Computed values

formula	symmetry	theory	depth of the split-off band below the valence-band maximum [eV]	spin splitting ΔE<sub>VB</sub> [meV]	linear-in-k valence-band spin-splitting parameter [eV Å]	conduction band spin-splitting energy [meV]
tetragonal Li2HgGeSe4	I-42m, No. 121	r²SCAN+SOC	0.36	5	0.24	0.00